At the r2SCAN+rVV10 level, melt-quenched amorphous (ZrO2)0.65(BaO)0.19(TiO2)0.16 (remark: a learned potential made the glass) shows a density of 5.20 g cm⁻³.

At the DFT (r2SCAN) level, MnFe14Si (Cmmm) shows a density of 7.66 g cm⁻³.